First-principles data

Task: estimate the PBEsol+DMFT result for Ni8N (Fm-3m, no. 225) (uniaxial strain ∥ [001]: +1%).
Answer: electronic heat capacity coefficient γ 87.138 mJ/(mol K²)

Q: What does PBEsol+DMFT give for VFeIrNi (Pmmm, no. 47) (+0.5% isotropic strain within the (001) plane)?
A: The electronic heat capacity coefficient γ is 16.364 mJ/(mol K²).